trigonal SrPdWO6 (P312), at 600 K; r2SCAN; frequency at which the normalised accumulated lattice thermal conductivity for 100 nm crystallites reaches 50%: 64 cm-1; frequency at which the normalised accumulated lattice thermal conductivity for 100 nm crystallites reaches 90%: 240 cm-1
CsCu2H3 (Cmcm); r2SCAN; Cs 5p orbital occupancy per atom: 6.0; occupied Cs 5p band centre relative to the VBM: -9.20 eV; Cu 3d orbital occupancy per atom: 9.8; occupied Cu 3d band centre relative to the VBM: -2.23 eV; H 1s orbital occupancy per atom: 1.4; occupied H 1s band centre relative to the VBM: -4.50 eV
Hf2TaS4Se2 (P-3m1); r2SCAN+rVV10; density of electronic states g(E) within roughly 0.4 eV on either side of the Fermi level: 0.282 states/eV per atom
LuPd2Ge (Pnma); r2SCAN; Ge 4s orbital occupancy per atom: 1.3; mean energy of the filled germanium 4s states measured from the Fermi level: -9.57 eV; Ge 4p orbital occupancy per atom: 3.0; mean energy of the filled germanium 4p states measured from the Fermi level: -3.72 eV
CuSnAs (P3m1); r2SCAN; absorptive part of the interband relative permittivity at 3 eV: 21; absorptive part of the interband relative permittivity at 5 eV: 6.4
Gd2Zn2O5 (R-3m); r2SCAN; total magnetic moment per atom: 0.00 μB per atom
rhombohedral ordered AlAs0.8Sb0.2 (R3m); vdW-DF3-opt2; calculated energy band gap: 0.65 eV
rock-salt ytterbium monotelluride; r2SCAN0; ΔE_f: -2.02 eV per atom